Calculated properties

With HSE, we obtain for a (100) film of Ti7Nb3 (around 13 Å in thickness, indices relative to the ordered structure's axes) a density of states within about 0.2 eV of the Fermi energy of 1.006 states/eV per atom.
Calculations on Ba substituting for Rb in cubic RbPaS3 (Pm-3m) (under the most favorable growth conditions for the defect) with r²SCAN+rVV10 with HSE06 band edges (remark: further charges may be stable) yield an energy of formation for net charge +1 with the electron chemical potential at the VBM of -1.23 eV.
Calculations on a film of cubic TbHg (100) on hexagonal Si3N4 (10-10) with r²SCAN+rVV10 yield a shortest nearest-neighbour distance across the interface of 2.24 Å and a potential step due to the interface dipole of -1.50 eV.
With SG4, we obtain for monoclinic CoSn (C2/m) a density of states within about 0.2 eV of the Fermi energy of 0.772 states/eV per atom.
Calculations on tetragonal TbRh2Ge2 (I4/mmm) with r²SCAN yield an elastic constant C11 of 227 GPa, an elastic constant C12 of 114 GPa, an elastic constant C13 of 102 GPa, an elastic constant C33 of 229 GPa, an elastic constant C44 of 72.8 GPa and an elastic constant C66 of 101 GPa.
With vdW-DF3-opt1, we obtain for monoclinic BaSrMg4As4 (C2/m) (remark: doubtful: it includes the strain energy of another functional's geometry) a mixing enthalpy with respect to P-3m1 BaMg2As2 and P-3m1 SrMg2As2 of 5.879 meV atom⁻¹.
Calculations on cubic NiAl (110) on cuprite Cu2O (110) with r²SCAN+rVV10 with HSE06 band edges (remark: this method failed a lab check: a barrier's change between two metals on one substrate) yield an n-type SBH of 0.824 eV and a p-type SBH of 1.13 eV.
With SevenNet-0 (machine-learned potential), we obtain for trigonal CsInMo2O8 (P-3m1) (at the lattice parameters of RbInMo2O8) a wavenumber of the lowest-lying optical phonon at the Brillouin zone centre (negative if imaginary) of -64.72 cm⁻¹.
With r²SCAN, we obtain for β-magnesium silicide a LTC in the direction of easiest heat flow at 300 K from the phonon Boltzmann equation at the r2SCAN level of 12.44 W/m-K.
Calculations on orthorhombic ordered W0.5Mo0.5Se2 (Cmm2) with r²SCAN with spin–orbit coupling (remark: The undoped crystal's own electrons and holes change the coefficient by 10 μV/K or more up to 10¹⁸ per cm³ at 900 K, and the second set's often at heavier doping and lower temperature too. Those values hang on the gap, and on giving electrons and holes the same relaxation time. r2SCAN usually makes a gap too narrow. HSE06 gives these bands a gap of 1.43 eV) yield an undoped Seebeck coefficient at 600 K in the density-of-states scattering model of 280 uV/K and an undoped Seebeck coefficient at 900 K in the density-of-states scattering model of 241 uV/K.
Calculations on La substituting for Hf adjacent to Si substituting for Hf in baddeleyite-type hafnium oxide with HSE (remark: some electrons of La_Hf–Si_Hf(-3) may be the host's own; some electrons of Si_Hf(-2) may be the host's own) yield a pair binding energy (energy cost of separating the pair) for Fermi energy at the conduction band edge of 0.03 eV.
Calculations on rhombohedral Rb2MgNp3O12 (R-3m) with HSE yield a computed minimum direct band gap of 2.88 eV.
Calculations on rhombohedral Na3VO3Se (R3c) with HSE yield a computed VBM–CBM gap of 4.09 eV.
Calculations on orthorhombic NaLaAu2As2 (Pnnm) with r²SCAN yield a volumetric mass density of 8.45 g/cc, an energy above the convex hull of competing phases of -9 meV atom⁻¹, a cohesive energy Ec of 3.80 eV/atom and an electronic density of states at the Fermi level N(EF) of 0.04 per eV per atom.
Calculations on the (110) face of tetragonal Hf5MnRh4 (P4/mmm) (9.0 Å thick) with LDA yield a density of states within about 0.2 eV of the Fermi energy of 0.741 states/eV per atom, a spin polarization near EF of -24.05 % and a maximum local spin moment of 1.622 Bohr magnetons.
Calculations on orthorhombic KLu2F7 (Cmmm) with HSE yield a computed minimum direct band gap of 8.62 eV, a computed band-gap energy (incl. SOC) of 8.53 eV and a computed minimum direct band gap with spin-orbit coupling of 8.53 eV.
With r²SCAN, we obtain for the (103) surface of CaNi2Ge2 (I4/mmm) (ending in Ni over Ge) an outward shift δz of outer Ni atoms with respect to mid-slab of -0.40 Å.
Calculations on trigonal Rb3AgHg2F9 (P-3m1) with HSE yield a computed VBM–CBM gap of 0.00 eV.
With PET-OMAD-S (machine-learned potential), we obtain for Si2GeSn (Cm) (-0.5% uniaxial strain along [010]) (remark: without LO-TO splitting) an ω_max(Γ) of 427 cm⁻¹.
Calculations on orthorhombic Au3Zn5 (Cmmm) with r²SCAN yield a Drude plasma energy ħΩ_p of 8.47 eV, a vF,rms of 13.4 ×10⁵ m/s, a ρ0λ product of 9.48 ×10⁻¹⁶ Ω m², a lowest plasma frequency ωp of 8.08 eV, a maximum Drude plasma frequency of 8.75 eV and a product of bulk resistivity and mean free path (ρ0λ) along the optimal axis of 8.94 ×10⁻¹⁶ Ω m².
Calculations on Nb5As2P3 (P-6m2) with GGA-PBEsol yield a wavenumber of the lowest-lying optical phonon at the Brillouin zone centre (negative if imaginary) of 95.12 cm⁻¹.
Calculations on orthorhombic Li2Si2O5 (lithium disilicate) (Ccc2) with r²SCAN yield an effective mass of holes in the b direction of 4.3 m0, an effective mass of holes in the c direction of 6.9 m0 and an effective mass of holes in the a direction of 15 m0.
With r²SCAN, we obtain for C40 titanium disilicide a bare conduction-electron plasma energy Ep of 5.02 eV, a minimum unscreened plasma energy over polarizations of 4.39 eV, a lowest volume plasmon energy Ep of 19.49 eV, a solar absorptance of an opaque sample of 46 %, a luminous transmittance T_lum for a 10 nm thin film of 29 % and a hyperbolic window width of 0.00 eV. Experimentally, TiSi2 (Fddd) has a plasma energy of 4.2 eV (optical).
Calculations on Ba2Nb2Se2OF2 (I4/mmm) with HSE (remark: doubtful) yield a density of states within about 0.2 eV of the Fermi energy of 0.250 states/eV per atom.